## low quartz (silicon(IV) oxide), S substituting for O next to interstitial Cu
HSE06 results
metastable transition level above valence band (+1/0): 6.35 eV
metastable transition level below conduction band (+1/0): 1.43 eV

## carbon in Fd$\bar{3}$m, Si substitutional next to a C interstitial
HSE06 results
metastable transition level above valence band (0/-1): 3.90 eV
metastable transition level below conduction band (0/-1): 1.41 eV
metastable transition level above valence band (-1/-2): 3.78 eV
metastable transition level below conduction band (-1/-2): 1.52 eV

## alpha-aluminum(III) oxide in R$\bar{3}$c, C substituting for Al next to Hf substituting for Al
r²SCAN results
remark: C_Al–Hf_Al(0) has rearranged away from the named sites
metastable transition level above valence band (+1/0): 3.38 eV
metastable transition level above valence band (0/-1): 4.93 eV

## zinc-blende gallium monophosphide in F$\bar{4}$3m, Cd substituting for Ga next to interstitial H
r²SCAN results
metastable transition level above valence band (-1/-2): 1.31 eV

## β-trisilicon tetranitride in P6$_3$/m, Hf substituting for Si next to O substituting for N
HSE06 results
metastable transition level above valence band (+1/0): 4.02 eV
metastable transition level below conduction band (+1/0): 1.75 eV
metastable transition level above valence band (-2/-3): 3.64 eV
metastable transition level below conduction band (-2/-3): 2.14 eV

## 4H-SiC in P63mc, interstitial N next to interstitial O
r²SCAN results
remark: N_i–O_i can rearrange into a lower defect; the host may rearrange around N_i–O_i(+1)
metastable transition level above valence band (+1/0): 1.34 eV

## zinc-blende SiGe in F$\bar{4}$3m, interstitial F next to interstitial O, atomically ordered alloy
r²SCAN results
metastable transition level above valence band (+1/0): 0.37 eV
metastable transition level above valence band (0/-1): 0.03 eV

## monoclinic zirconium(IV) oxide, Ga substituting for Zr next to La substituting for Zr
HSE06 results
remark: the host may rearrange around Ga_Zr–La_Zr(0)
metastable transition level above valence band (0/-1): 1.78 eV
metastable transition level below conduction band (0/-1): 3.43 eV

## cubic diindium trioxide, Zn substituting for In next to the In vacancy
r²SCAN results
metastable transition level above valence band (-2/-3): 1.61 eV

## cubic zinc telluride, Zn vacancy next to interstitial H
r²SCAN results
remark: v_Zn–H_i(-3) is lower with its parts further apart
metastable transition level above valence band (-2/-3): 1.16 eV

## zinc-blende indium monophosphide, O substituting for P next to the In vacancy
HSE06 results
remark: O_P–v_In(+2) can rearrange into a lower defect; O_P–v_In can rearrange into a lower defect; the host may rearrange around O_P–v_In(+2)
metastable transition level above valence band (+2/+1): 0.24 eV
metastable transition level below conduction band (+2/+1): 1.11 eV

## cubic BAs in F-43m, Si on As's site next to interstitial H
r²SCAN results
metastable transition level above valence band (-1/-2): 1.38 eV

## indium gallium zinc oxide in P2/m, Zn-on-Ga antisite defect next to the Ga vacancy, atomically ordered alloy
HSE06 results
remark: the host may rearrange around Zn_Ga–v_Ga(-1)
metastable transition level above valence band (-1/-2): 2.24 eV
metastable transition level below conduction band (-1/-2): 0.74 eV

## β-gallium sesquioxide, Li substituting for Ga next to S substituting for O
r²SCAN results
remark: Li_Ga–S_O(+4) has rearranged away from the named sites
metastable transition level above valence band (+4/+3): 2.02 eV

## hafnium(IV) silicate in I4$_1$/amd, N substituting for O next to the O vacancy
r²SCAN results
remark: the host may rearrange around N_O–v_O(+6); N_O–v_O(+6) may not be converged
metastable transition level above valence band (+6/+5): 0.26 eV

## hafnium zirconate in Pc, F substituting for O next to the Zr vacancy, atomically ordered alloy
r²SCAN results
remark: F_O–v_Zr can rearrange into a lower defect
metastable transition level above valence band (-1/-2): 0.95 eV
metastable transition level above valence band (-2/-3): 0.73 eV